Calculated properties

r²SCAN predicts that AlB2-type TiB2 (space group P6/mmm) (spin-orbit: if heavy) has a minimum over directions of the phonon-limited resistivity ρ at room temperature (r2SCAN, with SOC correction if any) of 6.21 micro-ohm cm, a r2SCAN electrical resistivity anisotropy ratio (max/min, including any SOC correction) of 1.28, a phonon contribution to the resistivity at 77 K from Ziman's formula with the r2SCAN functional and any spin-orbit coupling (SOC) correction of 0.18 micro-ohm cm, a r2SCAN phonon-limited temperature coefficient of resistivity α at room temperature with any correction for spin-orbit coupling of 0.551 % per K, a Drude transport lifetime τtr at room temperature of 51.6 fs and a Drude plasma frequency calculated with r2SCAN of 3.76 eV. r²SCAN gives Sr4Cd3Si5 (strontium cadmium silicide) (space group P-6m2) a minimum over directions of the phonon-limited resistivity ρ at room temperature (r2SCAN, with SOC correction if any) of 34.06 micro-ohm cm. r²SCAN gives La4Cu3O4S4 (space group I-42m) a minimum over directions of the phonon-limited resistivity ρ at room temperature (r2SCAN, with SOC correction if any) of 76.69 micro-ohm cm.